First-principles data

According to r2SCAN+U, Sc3TiO6 (Ia-3) has a unit-cell volume of 934.4 Å³ and a number of formula units Z of 8.
At the r²SCAN level, Sc2FeSi2 (C2/m) shows a unit-cell volume (20 atoms) of 329.2 Å³.
According to r²SCAN, YTaO4 (Cmc21) has a unit-cell volume of 314.6 Å³, a number of formula units Z of 4 and a volume per atom of 13.11 Å³.
At the r2SCAN+rVV10 level, Ti3In3Al2 (P-62m) shows a unit-cell volume of 146.4 Å³, a number of atoms in the cell of 8 and a volume per atom of 18.30 Å³.
According to r²SCAN, FeNi3 (Pmmn) has a unit-cell volume of 86.64 Å³, a number of atoms in the cell of 8 and a volume per atom of 10.83 Å³.
At the SevenNet-l3i5+D3(BJ) (machine-learned potential) level, BiTaO4 (P2/c) shows a unit-cell volume (12 atoms) of 161.4 Å³ and a volume per atom of 13.45 Å³.
According to RPBE, WC-type NbN (P-6m2) has a unit-cell volume of 22.25 Å³ and a number of atoms in the cell of 2.
At the HSE level, boron nitride (BN) (R3m) shows a unit-cell volume (hexagonal axes) of 244.4 Å³ and a number of formula units Z of 21.
According to r2SCAN0, CsYHf2O6 (P-31m) has a unit-cell volume of 201.6 Å³ and a number of atoms in the cell of 10.
According to PET-OMAD-S (machine-learned potential), ZrScSb (P4/nmm) has a unit-cell volume of 131.0 Å³ and a number of formula units Z of 2.
At the r²SCAN level, Pt7Cu (Fm-3m) shows a unit-cell volume of 475.7 Å³ and a number of atoms in the cell of 32.
At the r2SCAN+rVV10 level, MgWO4 (C2/c) shows a unit-cell volume of 279.8 Å³ and a number of formula units Z of 4.